Simulation summary

[DFT-r2SCAN] Ca₂CoGa₃ [P6₃/mmc]: total magnetic moment per formula unit = 0.00 μB